| Compound | Symmetry | Case | Functional | Remark | Heat of solution from its element [eV] | Heat of solution at saturation [eV] | Change of volume [Å³ per solute atom] | Strongest binding with a neighbouring vacancy [eV] |
|---|---|---|---|---|---|---|---|---|
| Au | Fm-3m | dilute Sb solute | DFT-r2SCAN | it replaces Au | 0.57 | 0.66 | 7.2 | 0.21 |